Computed values

RPA, on RPBE's structures gives the NiPd₃Sb₄(110) surface (space group P2/m, #10) (sites: 2) a hydrogen adsorption energy in the random phase approximation of 0.02 eV, a ΔE_ads of CO at the RPA level of -0.79 eV and an atomic hydrogen adsorption energy minus CO adsorption energy within the random-phase approximation (RPA) of 0.81 eV.